Computed values

Formula & Space group & System & Method & Remark & Result \\
\hline
Y$_5$ZrN$_6$ & C2/m & - & DFT-r2SCAN & - & orbital-resolved DOS at E$_F$ for Y 4d (eV⁻¹ per Y atom) 0.20; orbital-resolved DOS at E$_F$ for Zr 4d (eV⁻¹ per Zr atom) 0.26; orbital-resolved DOS at E$_F$ for N 2p (eV⁻¹ per N atom) 0.044 \\
RbY(SeO$_4$)$_2$ & P-3m1 & - & DFT-r2SCAN & - & mean Bader atomic volume of rubidium 27.1 Å3; mean Bader atomic volume of yttrium 12.6 Å3; mean Bader atomic volume of selenium 8.5 Å3; mean Bader atomic volume of oxygen 18.7 Å3 \\
RaAg2SiS4 & I222 & - & DFT-r2SCAN & - & hull distance 0.0 meV atom⁻¹; atomisation energy per atom 4.01 eV/atom; crystallographic density D$_x$ 5.14 g/cm^3; formation enthalpy with spin-orbit coupling -1.042 eV/atom \\
LaNiO2(O2) & P-1 & - & r²SCAN+U & - & stiffness matrix element C$_{24}$ -0.1 GPa; stiffness matrix element C$_{25}$ 7.0 GPa; stiffness matrix element C$_{26}$ -19.3 GPa; stiffness matrix element C$_{34}$ -28.7 GPa; stiffness matrix element C$_{35}$ 21.1 GPa; stiffness matrix element C$_{36}$ -5.7 GPa \\
CaMg$_{14}$ZnO$_{16}$ & Pmmm & - & DFT-r2SCAN & - & absolute value of the nuclear quadrupole coupling constant of zinc 17.0 MHz; position of the highest-frequency peak in the zinc NQR spectrum 4.98 MHz \\
BeZnSi$_2$P$_4$ & I-4 & Be-site Al & DFT-HSE06 & - & donor level (+1/0) above E$_v$ 1.92 eV; donor level (+1/0) below E$_c$ 0.05 eV \\
SrPd4O8 & R-3m & - & DFT-PBEsol & - & lowest zone-center optical phonon frequency (negative if imaginary) -160.2 cm-1 \\
RbI$_2$Br & Cm & - & r²SCAN+rVV10 shifted to the HSE06 gap & - & calculated absorption onset energy minus bandgap 0.47 eV; direct-transition absorption onset at α = 10 × 10⁴ cm⁻¹ 2.99 eV; optical absorption coefficient for vertical transitions at a wavelength of 589 nm 0.00 per μm; limiting efficiency of a 0.5-micrometre-thick solar cell based on the direct absorption spectrum 4.9 % \\
AgMgIrF$_6$ & P-31c & - & r²SCAN shifted to the HSE06 gap & - & static refractive index n(0) 1.60; ε$_{inf}$ 2.56; real part of the complex refractive index at 589 nm 1.62; double refraction at long wavelengths 0.021; birefringence at a wavelength of 589 nm 0.020; Abbe number 41 \\
La$_3$NiRh & C2/m & - & DFT-r2SCAN & - & ε″ (interband, 3 eV) 14; ε″ (interband, 5 eV) 6.1 \\
TiMnC & P-62m & - & DFT-r2SCAN & - & free-carrier plasma energy without interband screening 2.34 eV; minimum unscreened plasma energy over polarizations 1.69 eV; ħω of the lowest plasmon 13.25 eV; total solar absorptance of an opaque surface 46 %; visible light transmittance of a 10 nm film 12 %; spectral extent of optical hyperbolicity 0.00 eV \\
InGa6Al & Amm2 & - & DFT-r2SCAN & - & D(E$_F$) 0.43 per eV per atom \\
Y2RuNiZn & Imm2 & +1% biaxial strain in the (001) plane & DFT-r2SCAN & without LO-TO splitting & highest phonon wavenumber at q = 0 (without LO–TO splitting) 194 cm-1 \\
MnFeP$_2$ & P2$_1$/m & - & DFT-r2SCAN & - & shear modulus G 131 GPa; elastic modulus (E) 299 GPa \\
BaAs$_2$O$_6$ & P6$_3$/mcm & temp. 300 K & DFT-r2SCAN & - & median MFP of heat-carrying phonons 31 nm; κ-weighted median phonon speed 3.1 km/s; τ$_{median}$ of heat-conducting phonons 13 ps \\
PdAu2Sn4 & R-3m & +3% uniaxial strain along [0001] & r²SCAN+SOC & - & volume per atom 23.0 A^3/atom \\